Pt5Sb2 (Cmcm) was studied in r²SCAN, where its Pt 5d partial density of states at the Fermi level per eV per Pt atom equals 0.50, its Sb 5s partial density of states at the Fermi level per eV per Sb atom equals 0.11 and its Sb 5p partial density of states at the Fermi level per eV per Sb atom equals 0.33.

Within r²SCAN+rVV10, amorphous Si62N38 at 2.821 g/cm³ (remark: a learned potential made the glass) is found to have a Cahill–Pohl κ_min at room temperature of 1.4 W/mK, a Cahill-Pohl minimum thermal conductivity at high temperature of 1.9 W/mK, a longitudinal elastic wave speed of 9.02 km s⁻¹ and a transverse sound velocity of 5.22 km s⁻¹.